Calculated properties

Crystal; Symmetry; Method; Remark; Piezoelectric tensor component e11 [C/m2]; Piezoelectric tensor component e12 [C/m2]; Piezoelectric tensor component e13 [C/m2]; Piezoelectric tensor component e15 [C/m2]; Piezoelectric tensor component e24 [C/m2]; Piezoelectric tensor component e26 [C/m2]
SbBO3; Cc; r2SCAN+rVV10 and r2SCAN; signs depend on the cell's orientation; 0.49; 0.30; 0.08; -0.39; -0.45; 0.37